First-principles data

At the DFT-r2SCAN level, AlInTe3 (No. 11) shows a unit-cell volume of 368.8 Å³, a number of formula units Z of 2 and a volume per atom of 36.88 Å³. According to DFT-r2SCAN, Co2LaGe2 (No. 139) has a unit-cell volume (10 atoms) of 173.6 Å³. According to DFT-HSE06, Ga3ScZn2O8 (No. 166) has a unit-cell volume (hexagonal axes, Z = 3) of 451.0 Å³. According to DFT-r2SCAN, RuZnAg2O4 (No. 12) has a unit-cell volume (Z = 4) of 376.3 Å³. According to TPSS, Tl2H2IBr3 (Fmm2) has a unit-cell volume (Z = 4) of 1016 Å³. At the DFT-HSE06 level, SiSe2 (I-42d) shows a unit-cell volume (Z = 4) of 319.3 Å³. At the DFT-r2SCAN level, BaLi2SiS4 (No. 121) shows a unit-cell volume (Z = 2) of 352.2 Å³. According to DFT-HSE06, InSe3 (P2/c) has a unit-cell volume (Z = 4) of 571.4 Å³ and a volume per atom of 35.71 Å³. At the DFT-r2SCAN level, Rh2PtSrO6 (No. 12) shows a unit-cell volume (20 atoms) of 279.8 Å³. At the DFT-PBEsol level, AlNi4Nd2Si3 (No. 115) shows a unit-cell volume of 152.8 Å³, a number of formula units Z of 1 and a volume per atom of 15.28 Å³. According to DFT-PBEsol, Ga2Cd6N (No. 225) has a unit-cell volume (Z = 4) of 694.2 Å³. At the Stillinger-Weber (force field) level, Zn2CdS3 (No. 157) shows a unit-cell volume of 256.6 Å³ and a number of atoms in the cell of 12. At the r²SCAN+rVV10 level, HfZrSe3Te (Pm) shows a unit-cell volume of 162.3 Å³ and a number of atoms in the cell of 6. At the WC level, LaRb3Cl6 (No. 148) shows a unit-cell volume (hexagonal axes) of 1112 Å³ and a number of atoms in the cell of 30. At the DFT-r2SCAN level, Al2Zn7Cu9Li (No. 160) shows a unit-cell volume (hexagonal axes) of 715.4 Å³, a number of formula units Z of 3 and a volume per atom of 12.55 Å³. According to DFT-r2SCAN, hexagonal close-packed aluminum has a unit-cell volume of 31.93 Å³, a number of atoms in the cell of 2 and a volume per atom of 15.97 Å³. According to GAM, Ca2Ir2GaGe (P4mm) has a unit-cell volume (6 atoms) of 128.8 Å³. According to DFT-r2SCAN, GaIrBa6 (No. 6) has a unit-cell volume (8 atoms) of 395.0 Å³. According to DFT-PBE, delafossite CoPdO2 (No. 166) has a unit-cell volume (hexagonal axes, 12 atoms) of 126.5 Å³ and a volume per atom of 10.55 Å³. At the DFT-r2SCAN level, Fe2EuGe2 (No. 139) shows a unit-cell volume of 177.3 Å³ and a number of atoms in the cell of 10. At the HSEsol level, Cs2PbF6 (Fm-3m) shows a unit-cell volume (36 atoms) of 784.1 Å³. At the r²SCAN+rVV10 level, Ag3Ru2As5 (No. 62) shows a unit-cell volume of 721.6 Å³ and a number of formula units Z of 4. At the DFT-r2SCAN level, MnPtRhTa (No. 119) shows a unit-cell volume of 120.7 Å³ and a number of atoms in the cell of 8. At the DFT (LDA) level, AlCsS2 (No. 15) shows a unit-cell volume of 453.4 Å³, a number of atoms in the cell of 16 and a volume per atom of 28.34 Å³. At the DFT-r2SCAN level, Zr13Mg4O30 (No. 1) shows a unit-cell volume of 541.9 Å³ and a number of formula units Z of 1. According to DFT-PBE, hexagonal close-packed potassium has a unit-cell volume of 147.3 Å³ and a number of atoms in the cell of 2. At the PET-OMat-S (machine-learned potential) level, BiLiS2 (No. 123) shows a unit-cell volume of 87.28 Å³ and a number of formula units Z of 1. According to DFT-PBE, CrCoO3 (No. 161) has a unit-cell volume (hexagonal axes) of 277.5 Å³, a number of formula units Z of 6 and a volume per atom of 9.250 Å³. According to DFT-r2SCAN, NiNbHfSi2 (No. 12) has a unit-cell volume (Z = 4) of 296.0 Å³. According to DFT-PBEsol, FeCo (No. 221) has a unit-cell volume (Z = 1) of 21.89 Å³ and a volume per atom of 10.95 Å³. At the r²SCAN+rVV10 level, In3Ba7O2 (No. 139) shows a unit-cell volume (Z = 2) of 850.6 Å³ and a volume per atom of 35.44 Å³. At the PBE+D3(BJ) level, strontium subnitride (No. 166) shows a unit-cell volume (hexagonal axes, 9 atoms) of 257.8 Å³.